With DFT-r2SCAN, we obtain for BaGd₂O₄ [No. 227] a pressure shift rate of the highest-frequency vibrational mode of 5.8 cm-1/GPa, a Grüneisen parameter of the highest-frequency mode of 1.15, a minimum mode Grüneisen parameter γ_min (ω ≥ 50 cm-1) of -1.3 and a bulk modulus (K) of 107 GPa.

Calculations on Ti3ReNi2 [P4/mmm] (+3% uniaxial strain along [100], other dimensions held) with DFT-HSE06 yield a min. optical phonon freq. at Γ (imag. as negative) of 94.36 cm-1.

Calculations on PtIn₂I₈ [No. 12] with r2SCAN+rVV10 yield a ΔE_hull of 55 meV atom⁻¹, an E_coh per atom of 2.54 eV/atom, a crystal density of 5.22 g/cm^3 and a formation energy per atom including spin-orbit coupling of -0.423 eV/atom.

With rigid-ion Morse (force field), we obtain for MgZnO2 [R3m] (-1% biaxial strain in the (0001) plane) a strain energy per atom of 1.741 meV atom⁻¹ and an average in-plane normal stress (+ tensile, − compressive) of -2.389 GPa.